First-principles data

Within GGA-PBEsol, MgCd3Sn2O8 (Pm) is found to have a unit-cell volume of 170.6 Å³ and a number of formula units Z of 1.

Within GGA-PBEsol, Li3Co4Ni3Ga8 (Cmmm) is found to have a unit-cell volume (Z = 2) of 430.2 Å³ and a volume per atom of 11.95 Å³.

Within r²SCAN, Mo2Ga4Al3 (C2/m) is found to have a unit-cell volume of 268.6 Å³ and a number of formula units Z of 2.

Within r²SCAN, ZnSnF4 (C2/c) is found to have a unit-cell volume (24 atoms) of 337.7 Å³ and a volume per atom of 14.07 Å³.

YScTaNbO8 (P2) was studied in r²SCAN, where its unit-cell volume (Z = 1) equals 146.0 Å³.

LuGaB2O6 (R-3) was studied in SevenNet-0 (machine-learned potential), where its unit-cell volume (hexagonal axes, 30 atoms) equals 302.0 Å³.

Within LDA, Rh2AgSn (Fm-3m) is found to have a unit-cell volume of 243.0 Å³ and a number of atoms in the cell of 16.

LiHF2 (I4/mcm) was studied in revPBE, where its unit-cell volume equals 137.6 Å³, its number of formula units Z equals 4 and its volume per atom equals 8.601 Å³.

Nb8Ni3Ru (C2/m) was studied in r²SCAN, where its unit-cell volume equals 378.1 Å³, its number of atoms in the cell equals 24 and its volume per atom equals 15.75 Å³.

Within r²SCAN, NdMgSn (Pnma) is found to have a unit-cell volume (Z = 4) of 324.2 Å³.

Within GGA-PBEsol, W3MoIr2Cu2 (Pm) is found to have a unit-cell volume of 113.6 Å³ and a number of atoms in the cell of 8.

GeSiO4 (P-42_1m) was studied in MACE-MPA-0 (machine-learned potential), where its unit-cell volume equals 106.4 Å³, its number of atoms in the cell equals 12 and its volume per atom equals 8.864 Å³.

Within GGA-PBEsol, TiTaNb2N4 (P4/mmm) is found to have a unit-cell volume of 81.87 Å³ and a number of atoms in the cell of 8.

WP (P-6m2) was studied in PW91, where its unit-cell volume equals 29.44 Å³ and its number of atoms in the cell equals 2.

Within PET-OMat-S (machine-learned potential), MgZn2O3 (I4/mmm) is found to have a unit-cell volume (12 atoms) of 120.4 Å³ and a volume per atom of 10.04 Å³.

Within GGA-PBEsol, LaAuCoGe2 (I-4m2) is found to have a unit-cell volume of 185.0 Å³, a number of atoms in the cell of 10 and a volume per atom of 18.50 Å³.